DFT results

1. tetragonal intermetallic Zr$_{2}$AgZn [P4/mmm, No. 123]: DFT-PBEsol lowest zone-center optical phonon frequency (negative if imaginary) 104.5 1/cm
2. tetragonal intermetallic NbPtAl$_{2}$ [P4/mmm, No. 123], +1.5% [001] uniaxial strain: optB88-vdW lowest zone-center optical phonon frequency (negative if imaginary) 69.03 1/cm
3. tetragonal intermetallic WCuNi$_{6}$ [P4/mmm, No. 123]: EAM (force field) lowest zone-center optical phonon frequency (negative if imaginary) 128.9 1/cm
4. orthorhombic intermetallic HfSc$_{3}$Ir$_{2}$ [Fmm2, No. 42]: SevenNet-0 (machine-learned potential) lowest zone-center optical phonon frequency (negative if imaginary) 56.42 1/cm